DFT results

EuAuSb (space group P63/mmc, no. 194) by r²SCAN+D3 => cell volume 157.2 Å³, number of formula units Z 2, volume per atom 26.20 Å³
2H beta-gallium monoselenide by PBE+D4 => cell volume 193.3 Å³, number of atoms in the cell 8
ordered Ga0.5Al0.5As (space group Cm, no. 8) by r²SCAN => cell volume 365.3 Å³, number of atoms in the cell 16, volume per atom 22.83 Å³
NbFeNiSi2 (space group I-4m2, no. 119) by HSE06 => cell volume 125.8 Å³, number of formula units Z 2, volume per atom 12.58 Å³
LaCuTe (space group P-6m2) by PBEsol => cell volume (Z = 1) 70.55 Å³
AlB3P4 (space group Imm2) by GFN1-xTB (tight binding) => cell volume (Z = 2) 300.8 Å³
ordered BaSe0.5Te0.5 (space group P4/mmm, no. 123) by vdW-DF2 => cell volume 172.6 Å³, number of atoms in the cell 4
Co2RhAl3 (space group P4/mmm, no. 123) by r²SCAN => cell volume (Z = 1) 71.89 Å³
ScNiNS (space group P4/mmm, no. 123) by r²SCAN => cell volume (Z = 1) 51.66 Å³
ordered Zr0.5Ti0.5S2 (space group P2/m, no. 10) by r²SCAN+rVV10 => cell volume (6 atoms) 126.3 Å³
La5AsTe4 (space group Immm, no. 71) by r²SCAN => cell volume 666.2 Å³, number of formula units Z 2
Y2SiO5 (yttrium oxyorthosilicate) (space group Pnma, no. 62) by r²SCAN => cell volume (Z = 4) 395.5 Å³